formula  symmetry  functional  result
Hf2Zr2Pt3Au  I4mm  PBEsol  unit cell volume (Z = 2) 295.3 Å³
CrB-type tantalum monoboride  -  r2SCAN  conventional cell volume 89.76 Å³; number of formula units Z 4
Cu3Sn4  C2/m  r2SCAN  unit-cell volume 280.4 Å³; number of formula units Z 2
LiTaRuSi  F-43m  PBEsol  cell volume (Z = 4) 214.6 Å³